Task: estimate the DFT (r2SCAN) result for V2Co3Rh3 (Pmmm).
Answer: states at the Fermi level 0.63 per eV per atom

Task: estimate the r2SCAN+rVV10 result for Rb3PaPu2S6 (C2/m).
Answer: states at the Fermi level 0.65 per eV per atom